Computed values

## cubic ZnKF3, at 12 GPa
GW (G0W0@LDA) results
theoretical direct gap Eg,dir: 10.35 eV

## (11-20)-oriented Al3YN4 surface (space group P3m1), 8.2 Å film
PBEsol results
theoretical direct gap Eg,dir: 2.134 eV